First-principles data

Tl2MnI2Br4 in C2/m
functional: r²SCAN+U+rVV10
hull distance: 128 meV/atom
total density of states (TDOS) at EF: 0.03 per eV per atom
unrenormalized Sommerfeld coefficient γ0: 0.54 mJ/(mol K²)
crystallographic density Dx: 5.99 g/cc
formation energy with SOC: -0.690 eV per atom

Co2Te in #63
functional: r²SCAN+rVV10
hull distance: 133 meV/atom
atomisation energy per atom: 4.13 eV per atom
total density of states (TDOS) at EF: 0.63 per eV per atom
unrenormalized Sommerfeld coefficient γ0: 4.47 mJ/(mol K²)
crystallographic density Dx: 7.58 g/cc
formation energy with SOC: 0.040 eV per atom

GaNi3 in #194
functional: DFT (r2SCAN)
hull distance: 14 meV/atom
atomisation energy per atom: 4.46 eV per atom
total density of states (TDOS) at EF: 0.69 per eV per atom
unrenormalized Sommerfeld coefficient γ0: 6.52 mJ/(mol K²)
crystallographic density Dx: 9.20 g/cc
expt.: GaNi3 (Cu3Au type, Pm-3m): Sommerfeld coefficient 24 mJ/(mol K²)

NiCo2Si2 in #127
functional: DFT (r2SCAN)
hull distance: 108 meV/atom
atomisation energy per atom: 5.03 eV per atom
total density of states (TDOS) at EF: 0.54 per eV per atom
unrenormalized Sommerfeld coefficient γ0: 6.30 mJ/(mol K²)
crystallographic density Dx: 7.17 g/cc

GaNiFe2N in #123
functional: DFT (r2SCAN)
hull distance: 152 meV/atom
atomisation energy per atom: 4.48 eV per atom
total density of states (TDOS) at EF: 0.19 per eV per atom
unrenormalized Sommerfeld coefficient γ0: 2.20 mJ/(mol K²)
crystallographic density Dx: 7.75 g/cc

Au2F in C2
functional: DFT (r2SCAN)
hull distance: 34 meV/atom
atomisation energy per atom: 3.06 eV per atom
total density of states (TDOS) at EF: 0.26 per eV per atom
unrenormalized Sommerfeld coefficient γ0: 1.86 mJ/(mol K²)
crystallographic density Dx: 14.57 g/cc
formation energy with SOC: -0.482 eV per atom

AuCuBa3 in #12
functional: r²SCAN+rVV10
hull distance: 32 meV/atom
atomisation energy per atom: 3.21 eV per atom
total density of states (TDOS) at EF: 0.80 per eV per atom
unrenormalized Sommerfeld coefficient γ0: 9.40 mJ/(mol K²)
crystallographic density Dx: 5.60 g/cc
formation energy with SOC: -0.288 eV per atom

Fe2ZrB2 in #139
functional: DFT (r2SCAN)
hull distance: 89 meV/atom
atomisation energy per atom: 6.03 eV per atom
total density of states (TDOS) at EF: 0.29 per eV per atom
unrenormalized Sommerfeld coefficient γ0: 3.45 mJ/(mol K²)
crystallographic density Dx: 6.99 g/cc

Rh12Zr4P in #229
functional: DFT (r2SCAN)
hull distance: 0.0 meV/atom
atomisation energy per atom: 6.20 eV per atom
total density of states (TDOS) at EF: 0.76 per eV per atom
unrenormalized Sommerfeld coefficient γ0: 30.3 mJ/(mol K²)
crystallographic density Dx: 10.47 g/cc

Nb2VPd9 in P4/mmm
functional: DFT (r2SCAN)
hull distance: 41 meV/atom
atomisation energy per atom: 4.88 eV per atom
total density of states (TDOS) at EF: 0.23 per eV per atom
unrenormalized Sommerfeld coefficient γ0: 6.6 mJ/(mol K²)
crystallographic density Dx: 10.88 g/cc

Zn6Au5La3 in #71
functional: DFT (r2SCAN)
hull distance: 0.0 meV/atom
atomisation energy per atom: 3.32 eV per atom
total density of states (TDOS) at EF: 0.46 per eV per atom
unrenormalized Sommerfeld coefficient γ0: 15.3 mJ/(mol K²)
crystallographic density Dx: 10.56 g/cc
formation energy with SOC: -0.643 eV per atom

IrRuGdSi2 in #119
functional: DFT (r2SCAN)
hull distance: 0.0 meV/atom
atomisation energy per atom: 6.44 eV per atom
total density of states (TDOS) at EF: 0.31 per eV per atom
unrenormalized Sommerfeld coefficient γ0: 3.65 mJ/(mol K²)
crystallographic density Dx: 10.12 g/cc
formation energy with SOC: -1.076 eV per atom